First-principles data

According to GGA-PBEsol, Cu2AlBSe4 [I-4] has a cell volume of 302.6 Å³, a number of formula units Z of 2 and a volume per atom of 18.91 Å³.

According to LDA, Ca₂PF [No. 59] has a cell volume (8 atoms) of 160.6 Å³.

At the GGA-PBEsol level, Na₄BrCl₃ [No. 221] shows a volume of the unit cell (8 atoms) of 185.3 Å³.

According to BEEF-vdW, Fe2CoPt [I4/mmm] has a unit cell volume (Z = 2) of 103.2 Å³ and a volume per atom of 12.90 Å³.